First-principles data

Crystal & Symmetry & Case & Theory & Remark & Binding energy of the first direct exciton [eV] & First bright exciton energy E$_{X}$ [eV] & n(589 nm) with excitonic effects & experimental value \\
\hline
MgLa$_{2}$TiO$_{6}$ & R$\bar{3}$, #148 & - & HSE06+BSE & doubtful & 0.724 & 4.416 & 2.277 & - \\
bromellite (beryllium monoxide) & - & +2% [1$\bar{1}$00] uniaxial strain, lateral dimensions fixed & G0W0+BSE & - & 0.681 & 10.28 & 1.735 & unstrained BeO (hexagonal, P63mc): refractive index = 1.72 (at 589 nm); unstrained BeO (wurtzite, P63mc): exciton binding energy = 175 meV \\